Calculated properties

r²SCAN predicts that the 119Sn Mössbauer parameters of tetragonal Sn2Ni9Sb (No. 123) has an isomer shift against CaSnO3 or SnO2 (Sn) of 1.39 mm/s, a quadrupole splitting (Sn) of 0.00 mm/s, a field gradient Vzz (Sn) of -0.049 ×10²¹ V/m² and a field gradient's asymmetry (Sn) of 0.00.

r²SCAN predicts that the 119Sn Mössbauer parameters of orthorhombic SnIn2Pd3Y3 (No. 38) has an isomer shift against CaSnO3 or SnO2 (Sn) of 1.73 mm/s, a quadrupole splitting (Sn) of 0.77 mm/s, a field gradient Vzz (Sn) of -9.10 ×10²¹ V/m² and a field gradient's asymmetry (Sn) of 0.41.

r²SCAN gives the 119Sn Mössbauer spectrum of NiSn4 (Fddd) an isomer shift against CaSnO3 or SnO2 (Sn) of 2.29 mm/s, a quadrupole splitting (Sn) of 0.95 mm/s, a field gradient Vzz (Sn) of -11.0 ×10²¹ V/m² and a field gradient's asymmetry (Sn) of 0.55.

r²SCAN predicts that the 119Sn Mössbauer spectrum of GaSnF4 (C2/m) has an isomer shift against CaSnO3 or SnO2 (Sn) of 3.86 mm/s, a quadrupole splitting (Sn) of 1.24 mm/s, a field gradient Vzz (Sn) of -14.5 ×10²¹ V/m² and a field gradient's asymmetry (Sn) of 0.41.